Simulation summary

We ran r²SCAN on Ba₃SrGa₃ (space group P6₃/mmc, no. 194) and found that its ε′(633 nm) is 2.9 and its imaginary part of the dielectric constant at a wavelength of 633 nm is 18.